We ran N12 on V3MgN (space group Pm-3m) and found that its lowest optical-branch frequency at the BZ center (negative for an imaginary mode) is 107.8 cm⁻¹.

We ran r2SCAN on a-(Ta2O5)0.429(ZrO2)0.486(TeO2)0.086 (remark: a learned potential made the glass) and found that its static dielectric constant is 19.553.

When C12H18F4O6 (space group P21212) is calculated with r²SCAN+rVV10, the average Bader volume of C is 6.7 Å³, the average Bader volume of H is 5.9 Å³, the average Bader volume of O is 15.4 Å³ and the average Bader volume of F is 15.8 Å³.

We ran r2SCAN on MnSrAsF (space group P4/nmm) (T = 300 K) and found that its a-axis phonon thermal conductivity κ_ph is 8.1 W/mK, its b-axis lattice thermal conductivity is 8.1 W/mK and its lattice thermal conductivity along the c axis is 4.4 W/mK.

We ran r²SCAN+rVV10 on SnCu2Cs3Br9 (space group P-3m1) and found that its net magnetization is 0.0 Bohr magnetons per atom.

When B4PAs2Sb (space group Pmm2) (+1% (100) biaxial strain) is calculated with r2SCAN, the E_strained − E_unstrained is 3.005 meV per atom and the half-trace of the in-plane stress tensor (compression negative) is 3.426 GPa.

We ran r2SCAN on Y5N (space group R-3m) and found that its Y RMS displacement per axis at 0 K is 0.042 angstrom and its N RMS displacement per axis at 0 K is 0.062 angstrom.

When TaHf2B6 (space group P6/mmm) is calculated with r2SCAN (remark: metallic, and in good metals electrons carry most of the heat), the B/G ratio is 1.17, the longitudinal wave velocity is 7.13 km s⁻¹, the shear-wave speed c_s is 4.51 km s⁻¹, the average elastic wave velocity v_m is 4.96 km s⁻¹, the Debye temperature is 695 K and the κ_L,min is 2.0 W/mK.

When AgIrMg4La2 (space group Amm2) is calculated with r2SCAN, the interband contribution to ε_2 at 3 eV is 11 and the interband contribution to ε_2 at 5 eV is 5.0.

We ran r2SCAN on NiCe2Ge3 (space group P6/mmm) (remark: the magnetic order is undecided) and found that its maximum magnetic moment on an individual atom is 0.96 μB, its saturation magnetization is 0.19 T and its unsigned degree of spin polarisation at E_F is 44 %.

When TlPtS2O8 (space group C2/m) is calculated with r2SCAN, the E_f is -1.1 eV per atom.

We ran PBEsol on L12 GaFe3 (space group Pm-3m) (-1% (001) biaxial strain) and found that its net magnetization is 1.7 Bohr magnetons per atom.

When BeZr6Cl12 (space group R-3) is calculated with HSE06, the wavenumber of the most intense Raman band calculated with HSE06 is 214 cm⁻¹, the absolute Raman efficiency of the dominant line above 50 cm⁻¹ at the HSE06 level is 2340.3 10⁻⁹ per cm and steradian, the sum of HSE06 scattering efficiencies of all Raman peaks above 50 cm⁻¹ excluding longitudinal optical phonons is 6983.6 10⁻⁹ per cm and steradian, the strongest-peak-to-total Raman area ratio A_peak/A_total (HSE06) is 34 % and the maximum phonon frequency ω_max at Γ (HSE06, no NAC) is 722 cm⁻¹.

When BiK3O4 (space group P-1) is calculated with r2SCAN, the K RMS displacement per axis at 298 K is 0.133 angstrom, the Bi RMS displacement per axis at 298 K is 0.091 angstrom and the O RMS displacement per axis at 298 K is 0.133 angstrom.

We ran r²SCAN+rVV10 on NpRh2Cs2S6 (space group C2/m) and found that its average QTAIM charge of Cs is 0.80 e, its average QTAIM charge of Rh is 0.60 e, its average QTAIM charge of Np is 1.97 e and its average QTAIM charge of S is -0.79 e.

When SnSr3S4 (space group I4/mmm) is calculated with r²SCAN+rVV10, the calculated E_gap is 1.1 eV.

When ZrFeMnGe2 (space group I-4m2) (+3% (110) biaxial strain) is calculated with PBEsol, the out-of-plane strain ε_⊥ for the (110) orientation is -1.915 %.

We ran SOGGA on the (100) surface of In2AlSb3 (space group Pmmn) (7.5 Å film) and found that its surface energy per unit area is 0.6 J/m2.

We ran HSE06 with spin-orbit coupling on 1T-TiS2 and found that its signed inversion gap at the HSE06 level (positive if normal, negative if inverted) is 1.07 eV, its HSE06+SOC band gap is 0.44 eV and its HSE06 topological band gap is 0.00 eV.

When Sn2Ca6O (space group Fm-3m) is calculated with r2SCAN, the Sn 5s electron count per atom (filled states) is 1.7, the barycentre of the filled part of the Sn 5s band referenced to the valence band edge E_v is -6.85 eV, the Sn 5p electron count per atom (filled states) is 4.5, the barycentre of the filled part of the Sn 5p band referenced to the valence band edge E_v is -1.42 eV, the O 2p electron count per atom (filled states) is 5.4 and the barycentre of the filled part of the O 2p band referenced to the valence band edge E_v is -5.08 eV.

We ran r²SCAN with HSE06 band edges on a native O interstitial in YB3O6 (space group Ibam) (remark: further charges may be stable) and found that its (0/-) charge transition level above the VBM is 1.59 eV, its (0/-) charge transition level below the CBM is 5.34 eV, its (-/2-) charge transition level above the VBM is 2.20 eV and its (-/2-) charge transition level below the CBM is 4.73 eV.

We ran PBEsol on AlGa2PN2 (space group P3m1) and found that its Debye temperature Θ_D from the average sound velocity is 518.8 K.

When TiCs2P2 (space group Ibam) is calculated with r²SCAN+rVV10, the calculated E_gap is 0.6 eV.

We ran r²SCAN+rVV10 on B1 MgO (100) covered by cubic ScPt (110) (remark: this method failed a lab check: work of separation) and found that its work of separation (WoS) is 0.910 J/m2.